Calculated properties

mBEEF gives TaMo4 (I4/mmm) a unit-cell volume of 157.1 Å³ and a number of formula units Z of 2.
GGA-PBEsol gives trigonal AlCu₆Y₂ (No. 164) a unit-cell volume (9 atoms) of 140.1 Å³.
r²SCAN+U gives orthorhombic MnMgLa₂Sr₂O₈ (No. 25) a unit-cell volume (28 atoms) of 371.0 Å³ and a volume per atom of 13.25 Å³.
GGA-PBEsol predicts that MgHg4Se4Te (I-4m2) has a unit-cell volume of 589.3 Å³ and a number of formula units Z of 2.
PET-OMat-S (machine-learned potential) predicts that B3 MgS has a unit-cell volume (8 atoms) of 184.8 Å³.
GGA-PBE gives B1 AlN a unit-cell volume (8 atoms) of 67.35 Å³ and a volume per atom of 8.419 Å³.
r²SCAN+U predicts that rhombohedral FeScB₂O₆ (No. 148) has a unit-cell volume (hexagonal axes, Z = 3) of 285.6 Å³.
PET-MAD-S 1.6 (machine-learned potential) predicts that MgAl (R-3m) has a unit-cell volume (hexagonal axes) of 112.8 Å³, a number of formula units Z of 3 and a volume per atom of 18.80 Å³.
r²SCAN predicts that tetragonal TlPd₆Sb (No. 123) has a unit-cell volume of 131.2 Å³ and a number of atoms in the cell of 8.
r²SCAN gives monoclinic Hf₂MgGd₄K₂O₁₂ (No. 15) a unit-cell volume (Z = 4) of 1205 Å³ and a volume per atom of 14.34 Å³.
AM05 gives orthorhombic Co₅WCr₂ (No. 65) a unit-cell volume of 173.0 Å³ and a number of atoms in the cell of 16.
PBE+D3(BJ) gives CdHgZnS3 (P3m1) a unit-cell volume (6 atoms) of 140.2 Å³ and a volume per atom of 23.37 Å³.